* BaLaAgTe₂Se (No. 63): r²SCAN+rVV10 vibrational entropy at 50 K 51.0 J/(mol K), vibrational entropy at 100 K 124.8 J/(mol K), vibrational entropy at 200 K 219.0 J/(mol K), vibrational entropy at 298 K 276.6 J/(mol K), vibrational entropy at 600 K 380.4 J/(mol K), vibrational entropy at 1000 K 456.6 J/(mol K)